DFT results

* chalcopyrite silver aluminum telluride: HSE06 unit cell volume 492.2 Å³, number of formula units Z 4
* FePd₆Sc (space group Fm-3m, no. 225): r2SCAN unit cell volume 481.3 Å³, number of atoms in the cell 32, volume per atom 15.04 Å³
* Cs2NaGdAt6 (space group Fm-3m): r2SCAN+rVV10 unit cell volume 1942 Å³, number of formula units Z 4
* Ag5Se4 (space group I4/m): PBEsol unit cell volume 434.5 Å³, number of formula units Z 2
* Ge5Si2C (space group Cmm2): MACE-MPA-0 (machine-learned potential) unit cell volume 303.9 Å³, number of atoms in the cell 16, volume per atom 18.99 Å³
* Cu₂Ga₂ScY (space group P-3m1, no. 164): r2SCAN unit cell volume 106.6 Å³, number of atoms in the cell 6
* Al₂B₆Ni (space group C2/m, no. 12): PBEsol unit cell volume 147.3 Å³, number of atoms in the cell 18
* As₂GeKNa (space group Ima2, no. 46): PBE unit cell volume (Z = 4) 583.5 Å³